Calculations on monoclinic LuTlF6 (P2_1/m) with DFT-HSE06 yield a computed smallest direct band-gap energy Eg,dir of 5.06 eV.

Calculations on rhombohedral Mg4BaSiAs2 (R-3m) with DFT-HSE06 yield a computed smallest direct band-gap energy Eg,dir of 1.77 eV.

With DFT-HSE06, we obtain for Ba2CdAs2 (Cmc21) a computed smallest direct band-gap energy Eg,dir of 1.03 eV, a ρ of 5.44 g cm⁻³ and an E_hull (compound itself excluded from the hull) of -75 meV atom⁻¹.

With DFT-HSE06, we obtain for NaMg2TcN4 (Pmn21) a computed smallest direct band-gap energy Eg,dir of 3.09 eV.

With r2SCAN+U, we obtain for Mn3Al2Si3O12 (Ia-3d) a computed smallest direct band-gap energy Eg,dir of 4.44 eV.

Calculations on cubic TaRb2IBr6 (Fd-3m) with DFT-HSE06 yield a computed smallest direct band-gap energy Eg,dir of 3.20 eV.

Calculations on ScAsO3 (R3m) with DFT-HSE06 yield a computed smallest direct band-gap energy Eg,dir of 5.78 eV.

Calculations on orthorhombic Hf2BiNaO6 (Amm2) with DFT-HSE06 yield a computed smallest direct band-gap energy Eg,dir of 4.94 eV, a ρ of 8.30 g cm⁻³ and an E_hull (compound itself excluded from the hull) of 43 meV atom⁻¹.